When MnCO3 (No. 13) is calculated with HSE, the highest Mn on-site moment magnitude within atom-centered spheres is 4.29 μB. Experimentally, MnCO3 (calcite, R-3c) has an ordered moment of 5 μB (for Mn).
We ran HSE on Rb2NbCl5F (No. 107) and found that its highest Nb on-site moment magnitude within atom-centered spheres is 0.42 μB.
We ran HSE on CaNb3O8 (No. 8) and found that its highest Nb on-site moment magnitude within atom-centered spheres is 0.34 μB.
We ran HSE on Ca2CeTaN4 (No. 10) and found that its highest Ce on-site moment magnitude within atom-centered spheres is 0.57 μB.